LDA run on MgZn3O4 (P-43m) finished: unit cell volume = 91.47 Å³, number of formula units Z = 1, volume per atom = 11.43 Å³
HSE run on SrPbO3 (R-3c) finished: unit cell volume (hexagonal axes, 30 atoms) = 438.9 Å³